When Co3Mn3Nb2O16 (P1) is calculated with r²SCAN+U, the bulk-to-shear modulus ratio is 1.91, the longitudinal elastic wave velocity (v_l) is 6.77 km s⁻¹, the transverse acoustic velocity is 3.76 km s⁻¹, the mean acoustic wave velocity is 4.18 km s⁻¹, the T_D is 567 K and the minimum lattice contribution to the thermal conductivity is 1.6 W m⁻¹ K⁻¹.

We ran r²SCAN+rVV10 on KYPo2 (No. 166) and found that its nearest-neighbour bond length d(Y–Po) is 3.18 Å and its nearest-neighbour bond length d(K–Po) is 3.54 Å.

When AgAsSe2 (No. 166) is calculated with HSE06+SOC, the relaxation-time-normalized electrical conductivity of the undoped crystal parallel to the a axis at room temperature is 0.0049 ×10¹⁸ per Ω m s, the relaxation-time-normalized electrical conductivity of the undoped crystal parallel to the a axis at 600 K is 0.65 ×10¹⁸ per Ω m s, the relaxation-time-normalized electrical conductivity of the undoped crystal parallel to the a axis at 900 K is 4.5 ×10¹⁸ per Ω m s, the undoped electrical conductivity over relaxation time along the c axis at room temperature is 0.0025 ×10¹⁸ per Ω m s, the undoped electrical conductivity over relaxation time along the c axis at 600 K is 0.38 ×10¹⁸ per Ω m s and the undoped electrical conductivity over relaxation time along the c axis at 900 K is 2.8 ×10¹⁸ per Ω m s.

We ran r²SCAN on ScTa4B6 (Cmmm) and found that its CIE 1976 lightness is 75, its redness (a*) is 1, its CIELAB b* (+ yellow, − blue) is 5 and its CIELAB chroma C* is 5.

We ran r²SCAN on Ca2CuSn3 (Pmm2) and found that its electric field gradient (EFG) V_zz at copper nuclei is -3.26 ×10²¹ V/m², its copper electric field gradient (EFG) asymmetry parameter is 0.97, its Cu quadrupolar coupling magnitude is 17.3 MHz and its highest nuclear quadrupole resonance frequency of copper is 9.91 MHz.

When Ra2RhNbO6 (No. 225) is calculated with r²SCAN+SOC, the valence-band spin splitting is 0.00 meV, the α (VB spin splitting) is 0.00 eV Å, the CB spin splitting is 0.00 meV and the spin-splitting coefficient α for conduction electrons is 0.00 eV Å.

We ran r²SCAN+rVV10 on KIn2AlCl6 (No. 164) and found that its E_above_hull is 66 meV per atom, its atomization energy per atom is 3.37 eV per atom and its mass density is 2.69 g/cm³.

We ran PET-OMat-S (machine-learned potential) on GdTaO4 (P2/c) and found that its lowest optical-branch frequency at the BZ center (negative for an imaginary mode) is 97.46 1/cm.

We ran r²SCAN on NbMnPd2 (P4/mmm) and found that its Bader partial charge averaged over Nb sites is 1.10 e, its Bader partial charge averaged over Mn sites is 0.48 e and its Bader partial charge averaged over Pd sites is -0.79 e.

We ran r²SCAN+U on Cs2CeFe2O6 (No. 166) and found that its electron density-of-states effective mass is 10 m_0, its effective conduction band density of states (300 K) is 7.9e+20 cm^-3, its separation between the lowest conduction band and the next one of the same spin is 0.01 eV, its hole effective mass is 9.8 m_0, its hole density-of-states effective mass is 13 m_0 and its valence-band effective DOS at room temperature is 1.2e+21 cm^-3.

When Mg3IrZn8 (No. 160) is calculated with r²SCAN, the ε_2^inter(0.5 eV) is 39, the ε_2^inter(0.75 eV) is 39, the ε_2^inter(1 eV) is 45, the ε_2^inter(1.25 eV) is 43, the ε_2^inter(1.5 eV) is 38 and the ε_2^inter(2 eV) is 40.

We ran r²SCAN on Cu2V2O7 (No. 2) and found that its VB1–VB2 splitting in the spin channel of the VBM is 0.07 eV.

When InBi (No. 187) (uniaxial strain ∥ [0001]: -2%) is calculated with HSE, the calculated electronic band gap is 0.00 eV.

When ordered In0.6Ga0.2Al0.2As (No. 8) is calculated with AM05, the atomic volume is 26.0 Å³ per atom.

We ran r²SCAN on SbTaO4 (No. 36) and found that its electron band mass is 1.39 m_0.

We ran r²SCAN shifted to the HSE06 gap on Ca2PaN3 (No. 71) and found that its refractive index at 589 nm for light polarized along a is 2.81, its refractive index for 589 nm light polarised parallel to the b-axis is 2.74 and its refractive index n in the crystallographic c direction at λ = 589 nm is 2.54.

When CaTi2O4 (Pnma) is calculated with HSE, the calculated minimum direct energy gap is 2.30 eV.

We ran vdW-DF-cx on In2Sn2Te3 (No. 166) and found that its magnetic moment is 0.00 μ_B/atom.

We ran r²SCAN on Ag6AuSb (No. 123) and found that its resistivity × MFP, worst axis is 13.8 ×10⁻¹⁶ Ω m².

When CuAl2Se3S (No. 1) is calculated with r²SCAN, the stiffness coefficient c45 is -1.1 GPa, the stiffness coefficient c46 is -0.9 GPa and the stiffness coefficient c56 is -1.0 GPa.

We ran r²SCAN+U+rVV10 on K2MnInBr6 (No. 2) and found that its calculated electronic band gap is 0.79 eV.

We ran r²SCAN on Co3Te8 (No. 148) and found that its shear modulus μ is 44 GPa and its Young's modulus E is 104 GPa.

We ran r²SCAN+rVV10 on Sr2La4Bi3N2 (I4/mmm) (remark: metallic, and in good metals electrons carry most of the heat) and found that its bulk-to-shear modulus ratio is 1.84, its longitudinal elastic wave velocity (v_l) is 3.74 km s⁻¹, its transverse acoustic velocity is 2.10 km s⁻¹, its mean acoustic wave velocity is 2.34 km s⁻¹, its T_D is 223 K and its minimum lattice contribution to the thermal conductivity is 0.45 W m⁻¹ K⁻¹.

We ran r²SCAN on LaMgIr (No. 62) and found that its stiffness coefficient c44 is 33.9 GPa, its stiffness coefficient c55 is 27.8 GPa and its stiffness coefficient c66 is 31.5 GPa.